Computed values

MgPdF6 in P-31c, at T = 300 K / DFT-r2SCAN / median mean free path of heat carriers 32 nm / median speed of heat-carrying phonons 2.6 km s⁻¹ / median phonon lifetime (heat-carrying modes) 12 ps